monoclinic Ba2GeTe2Se2 (space group #11) was studied in r²SCAN and r²SCAN+rVV10, where its highest longitudinal-optic (LO) polar mode frequency equals 281 cm-1.
Within DFT-r2SCAN, ZrTiAg (space group P4/nmm) is found to have a shear modulus G of 41.6 GPa, a Young's modulus of 111 GPa, a Poisson ratio (ν) of 0.33, a density ρ of 7.13 g/cm^3, a K of 110 GPa and an A_U of 0.66.
Within r²SCAN+rVV10, amorphous zinc indium tungsten oxide (In/(Zn+In+W) = 0.24, W/(Zn+In+W) = 0.07) (remark: a learned potential made the glass) is found to have a high-frequency relative permittivity (ε_∞) of 4.39 and a total static dielectric constant of 15.9.
Within DFT-PBEsol, hexagonal Sc2N (space group #186) (+1.2% biaxial strain in the (11-20) plane) is found to have a lowest optical phonon frequency at Γ (imaginary shown as negative) of 50.06 cm-1.
Within DFT-r2SCAN, hexagonal Nb3VS6 (space group #182) is found to have an average Bader charge of Nb of 1.54 e, an average Bader charge of V of 1.45 e and an average Bader charge of S of -1.01 e.
tetragonal MgHf2Pd9 (space group #123) was studied in DFT-r2SCAN, where its mean Mg Bader volume equals 5.6 Å³, its mean Hf Bader volume equals 12.3 Å³ and its mean Pd Bader volume equals 17.5 Å³.
Ag3InGa2 (space group Pmmn) was studied in DFT-r2SCAN, where its ρλ along the worst axis equals 14.3 ×10⁻¹⁶ Ω m².
Within r²SCAN+rVV10, triclinic ZnSb2O3Br2 (space group #2) is found to have a shortest Zn–O bond length of 1.96 Å, a shortest Sb–O bond length of 2.02 Å, a shortest Zn–Br bond length of 2.43 Å and a shortest Sb–Br bond length of 2.89 Å.
GaCrV3Se8 (space group R3m) was studied in DFT-r2SCAN, where its Ga RMS displacement per axis at 298 K equals 0.086 Å, its Cr RMS displacement per axis at 298 K equals 0.086 Å, its V RMS displacement per axis at 298 K equals 0.089 Å and its Se RMS displacement per axis at 298 K equals 0.087 Å.
TbNiC2 (space group Amm2) was studied in DFT-r2SCAN, where its mean Tb Bader volume equals 14.9 Å³, its mean Ni Bader volume equals 12.4 Å³ and its mean C Bader volume equals 10.7 Å³.
Within r²SCAN+rVV10 with HSE06 band edges, a substitutional F impurity at the Te site in tetragonal HgCd3Te4 (space group #121) (in the growth that favours it most) is found to have an energy of defect formation with the Fermi level at the gap centre of 1.39 eV.
Within r²SCAN+rVV10, orthorhombic Cu3AsTe4 (space group #31) is found to have a V_zz(As) of -0.59 ×10²¹ V/m², a (V_xx − V_yy)/V_zz at the As site of 0.71, an abs(C_Q) for As of 4.44 MHz and a position of the highest-frequency peak in the arsenic NQR spectrum of 2.40 MHz.
orthorhombic AuSb2 (space group #58) (on the lattice of PdSb2) was studied in DFT-r2SCAN, where its average nearest-neighbor distance equals 2.681 Å and its average distance from the Au site to its 6 nearest neighbors equals 2.697 Å.
Na on Cd's site next to interstitial H in zinc-blende CdTe (space group F-43m) was studied in DFT-HSE06 (remark: shallow levels aren't counted), where its charge state with the lowest formation energy at every E_F in the gap equals 0 e.
Within DFT-HSE06, orthorhombic Sn16O31 (space group #42) is found to have a calculated E_gap of 2.1 eV.
Within DFT-r2SCAN, tetragonal Zr4RhSi (space group #124) is found to have a Fermi-level DOS projected onto Zr 4d orbitals (per eV per Zr atom) of 1.03, a Fermi-level DOS projected onto Rh 4d orbitals (per eV per Rh atom) of 0.31 and a Fermi-level DOS projected onto Si 3p orbitals (per eV per Si atom) of 0.17.
Within DFT-r2SCAN, Ca6AlN5 (space group P63/mcm) is found to have a shear modulus G of 34.8 GPa, a Young's modulus of 91.0 GPa, a Poisson ratio (ν) of 0.31, a density ρ of 2.71 g/cm^3, a K of 79.2 GPa and an A_U of 2.1.
A neutral F-site vacancy (4-fold site) in tetragonal K2NaCdF6 (space group #87) (30-atom cell) was studied in r²SCAN+SOC (remark: doubtful: the average over energy may be far from the value at the Fermi level itself, and can even change the other way), where its near-Fermi-level density of states (DOS, window half-width ≈ 0.4 eV) equals 0.473 states/eV per atom.
orthorhombic C5H9LuN2O8 (space group #20) was studied in r²SCAN+rVV10, where its V_zz(N) equals -4.96 ×10²¹ V/m², its (V_xx − V_yy)/V_zz at the N site equals 0.50, its abs(C_Q) for N equals 2.45 MHz, its position of the highest-frequency peak in the nitrogen NQR spectrum equals 2.14 MHz, its V_zz(Lu) equals 8.74 ×10²¹ V/m² and its (V_xx − V_yy)/V_zz at the Lu site equals 0.93.
The (100) surface of Na5CoO2S (space group P4/mmm) (ending in Na3CoO2 over Na2S, from the bulk band edges) was studied in DFT-HSE06, where its conduction band minimum below the vacuum level equals 1.7 eV.
Pd2InHf (space group P4/mmm) was studied in MACE-MPA-0 (machine-learned potential) (remark: without LO-TO splitting), where its maximum zone-center phonon frequency (no LO-TO splitting) equals 146 cm-1.
Within r²SCAN+U, orthorhombic Mn(HF2)2 (space group #70) is found to have a shortest H–F bond length of 1.14 Å and a shortest Mn–F bond length of 2.20 Å.
tetragonal CuRuAl2 (space group #123) (3 + 3 superlattice) was studied in PET-OMat-S (machine-learned potential), where its formation energy equals -0.5 eV atom⁻¹.
monoclinic YMg3Rh (space group #11) was studied in DFT-r2SCAN, where its density ρ equals 4.03 g/cm^3, its formation energy ΔE_cp relative to the most competing phases equals 20 meV per atom, its cohesive energy of the solid equals 3.32 eV atom⁻¹ and its Fermi-level density of states equals 0.43 per eV per atom.